1. MnFe5 in Cm: r²SCAN magnetic moment 17.66 μB/formula unit
2. monoclinic CsSnCl3: r2SCAN+rVV10 magnetic moment 0.00 μB/formula unit
3. BaSc2ZrSe6 in P312, trigonal: r2SCAN+rVV10 magnetic moment 0.00 μB/formula unit
4. ThCo2Ga3 in P6/mmm, hexagonal: r²SCAN magnetic moment 1.69 μB/formula unit
5. Ca3Cu2Al2O5S2 in I4/mmm, tetragonal: r²SCAN magnetic moment 0.00 μB/formula unit
6. LiPd2H in I4/mmm, tetragonal: GGA-PBEsol magnetic moment 0.00 μB/formula unit
7. MnNi2AuN in P4/mmm, tetragonal: HSE (remark: other calculations of this phase find no net moment) magnetic moment 5.13 μB/formula unit
8. Ta3Rh3ZnSb2 in Imm2, orthorhombic: HSE magnetic moment 0.00 μB/formula unit
9. CsScO2 in P4/nmm, tetragonal: r2SCAN+rVV10 magnetic moment 0.00 μB/formula unit
10. CsRbGd2Se4 in P2/m, monoclinic: GGA-PBEsol (remark: another spin order may be lower) magnetic moment 14.0 μB/formula unit
11. TlFe3O6 in P312: r2SCAN+U magnetic moment 0.00 μB/formula unit
12. OsRuFe2P4 in Pm, monoclinic: GGA-PBEsol magnetic moment 0.17 μB/formula unit
13. NiAuCo2In2 in P3m1: GGA-PBEsol (remark: another spin order may be lower) magnetic moment 1.70 μB/formula unit
14. Cr5Ir in P4/mmm, tetragonal: r²SCAN (remark: doubtful) magnetic moment 2.57 μB/formula unit
15. InTi2RuO5 in P-1: r2SCAN+U magnetic moment 0.00 μB/formula unit
16. V3Ga2N in P4132: r²SCAN magnetic moment 0.00 μB/formula unit
17. ZnNiP2O7 in P-1: r2SCAN+U magnetic moment 0.00 μB/formula unit
18. Ag2CdSiS4 in I-42m, tetragonal: HSE06+D3 magnetic moment 0.00 μB/formula unit
19. Ta2VPd9 in P-3m1: r²SCAN (remark: another spin order may be lower) magnetic moment 3.03 μB/formula unit
20. CrOCl in Pmmn, orthorhombic: r2SCAN+D4 magnetic moment 3.0 μB/formula unit
21. Be2Ge2SbP3 in C2, monoclinic: r²SCAN magnetic moment 0.00 μB/formula unit
22. MnSb4 in P21/c, monoclinic: r2SCAN+rVV10 magnetic moment 0.00 μB/formula unit
23. NbAg in Cmme, orthorhombic: r²SCAN magnetic moment 0.00 μB/formula unit
24. CsMnBr3 in P63/mmc: AM05 (remark: in its own antiferromagnetic order) magnetic moment 0.00 μB/formula unit
25. CuTaF6 in P42/mcm, tetragonal: r2SCAN+rVV10 magnetic moment 0.00 μB/formula unit
26. TlCoMnSe3 in P21/m, monoclinic: r²SCAN magnetic moment 0.00 μB/formula unit
27. FePt15Se16 in Fmm2, orthorhombic: r²SCAN (remark: the magnetic order is undecided) magnetic moment 4.00 μB/formula unit
28. Ba3Y2Si3O12 in Ia-3d, cubic: r²SCAN magnetic moment 0.00 μB/formula unit
29. MnPtO4 in C2/m, monoclinic: rev-vdW-DF2 (remark: another spin order may be lower) magnetic moment 3.0 μB/formula unit
30. KLaYMnO5 in Imm2, orthorhombic: r2SCAN-L (remark: another spin order may be lower) magnetic moment 4.00 μB/formula unit
31. CrFe3 in Pm-3m, cubic: WC (remark: doubtful) magnetic moment 1.90 μB/formula unit
32. KSr2Ta4Ru8Sn4 in P4/mmm, tetragonal: r2SCAN+rVV10 magnetic moment 0.68 μB/formula unit